Compound	Space group	Theory	Distance from fluorine to the closest atom in its first coordination shell [Å]	Maximum first-shell F–neighbour separation r_max [Å]
B3Ca5FO9	Cm	r²SCAN	2.357	2.457